| Compound | Symmetry | Method | Remark | Result |
|---|---|---|---|---|
| ScGa3Al2P6 | P3m1 | PET-MAD-S 1.6+D3(BJ) (machine-learned potential) | - | volume of the unit cell (12 atoms) 252.1 Å³ |
| EuTiO3 | Pm-3m | optB86b-vdW | - | unit-cell volume 59.25 Å³; number of atoms in the cell 5; volume per atom 11.85 Å³ |
| V3B7O12NI | I-4c2 | r2SCAN+U | - | volume of the conventional unit cell (96 atoms) 902.4 Å³; volume per atom 9.400 Å³ |
| La3SbO4Cl4 | Pmm2 | HSE06 | - | volume of the unit cell 232.6 Å³; number of atoms in the cell 12 |
| Bi2O2Te | R3m | optB88-vdW | - | unit-cell volume (hexagonal axes, Z = 3) 339.1 Å³ |
| AlGa3Pt4Y2 | P-4m2 | r²SCAN | - | unit cell volume 182.2 Å³; number of formula units Z 1 |
| InTi | P-6m2 | r²SCAN | doubtful | cell volume (2 atoms) 40.24 Å³; volume per atom 20.12 Å³ |
| VFe3O6 | R3 | BEEF-vdW | not the ground state | volume of the conventional unit cell (hexagonal axes) 313.1 Å³; number of atoms in the cell 30 |
| Ni2PtCoMn4 | P4mm | PET-OMat-S (machine-learned potential) | - | unit cell volume (Z = 1) 102.9 Å³ |
| Zn2BeSe3 | Imm2 | HSE06 | - | cell volume V (12 atoms) 251.4 Å³ |
| GaBAl4N6 | Cm | vdW-DF3-opt2 | - | conventional cell volume (24 atoms) 237.5 Å³ |
| CdSc4As4S | R3m | PET-OMat-S+D3(BJ) (machine-learned potential) | - | conventional cell volume (hexagonal axes, Z = 3) 816.2 Å³ |
| MoInO3 | R3c | r²SCAN | - | unit cell volume (hexagonal axes) 369.0 Å³; number of formula units Z 6 |
| FeK2O4 | Pnma | HSE06 | - | volume of the unit cell 473.2 Å³; number of formula units Z 4 |
| WMoGe2Si2 | P4/mmm | PET-OMAD-S (machine-learned potential) | - | unit cell volume 84.44 Å³; number of formula units Z 1 |
| LiCd9 | Pmmm | PET-MAD-S 1.6 (machine-learned potential) | - | unit-cell volume 208.0 Å³; number of atoms in the cell 10; volume per atom 20.80 Å³ |
| Ga5Rh6Ge | Cmmm | r²SCAN | - | cell volume 327.6 Å³; number of formula units Z 2 |
| CsCl-type SiRu | Pm-3m | PBE+rVV10L | - | volume of the unit cell 25.21 Å³; number of atoms in the cell 2 |
| AlNiTcCrV2B4 | Pmm2 | r²SCAN | - | cell volume V 96.20 Å³; number of atoms in the cell 10 |
| AlAu3Pd4 | I4/mmm | r2SCAN+SOC | - | unit-cell volume (Z = 2) 249.9 Å³ |
| Ti2Se3 | R-3c | HSE06 | - | cell volume V (hexagonal axes) 626.3 Å³; number of atoms in the cell 30 |
| Ca4Rh4SnSi2GeN4 | Pm | HSE06 | - | unit-cell volume 265.9 Å³; number of atoms in the cell 16; volume per atom 16.62 Å³ |
| CsK2PdO2 | Pnnm | r2SCAN+rVV10 | - | cell volume (12 atoms) 284.3 Å³; volume per atom 23.69 Å³ |
| Fe2Pd3Pt2Ni | Amm2 | EAM (force field) | - | unit cell volume 215.3 Å³; number of atoms in the cell 16; volume per atom 13.45 Å³ |
| Cu2In2STe2Se | P1 | LDA | - | cell volume 200.3 Å³; number of formula units Z 1; volume per atom 25.03 Å³ |
| Co4Mo | C2/m | CHGNet 0.3.0 (machine-learned potential) | - | volume of the unit cell (Z = 2) 114.7 Å³ |
| Cu8Co | I4/mmm | r2SCAN+rVV10 | - | conventional cell volume 204.0 Å³; number of formula units Z 2 |
| LaZrPN4 | P21/m | r²SCAN | - | cell volume (Z = 2) 183.5 Å³; volume per atom 13.11 Å³ |
| Cd2Zn2Se3Te | C2 | Stillinger-Weber (force field) | - | conventional cell volume 425.5 Å³; number of atoms in the cell 16 |
| Ag2O3 | Fdd2 | PET-OMat-S+D3(BJ) (machine-learned potential) | - | unit cell volume (40 atoms) 501.1 Å³; volume per atom 12.53 Å³ |
| Fe8ScY3 | R3m | r²SCAN | - | conventional cell volume (hexagonal axes, 36 atoms) 580.0 Å³; volume per atom 16.11 Å³ |
| CuNb2CS2 | P3m1 | HSE06 | - | volume of the conventional unit cell (Z = 1) 87.51 Å³; volume per atom 14.59 Å³ |